When CsLi2Sb [R-3m, no. 166] is calculated with PBEsol, the hole effective mass (harmonic mean over directions) is 0.308 m₀, the Voigt–Reuss–Hill shear modulus is 12.29 GPa, the E_Hill is 29.83 GPa, the elastic tensor component C11 is 56.44 GPa and the elastic tensor component C12 is 8.64 GPa.
When CdMg4SSe4 [I-4m2, no. 119] is calculated with r2SCAN (remark: doubtful), the hole effective mass (harmonic mean over directions) is 0.673 m₀.
We ran r2SCAN on Zn4SSeTe2 [Amm2, no. 38] and found that its hole effective mass (harmonic mean over directions) is 0.266 m₀.
We ran MS2 on CsAuCdSe2 [Cmme, no. 67] (remark: doubtful) and found that its hole effective mass (harmonic mean over directions) is 0.721 m₀.